T2-MgAl2C2 (P-3m1, No. 164) by DFT (r2SCAN) -> unsigned quadrupole coupling constant (QCC) of Al 8.89 MHz, frequency of the uppermost Al NQR line 2.67 MHz, C-site Vzz 0.87 ×10²¹ V/m², EFG asymmetry parameter η at the C site 0.00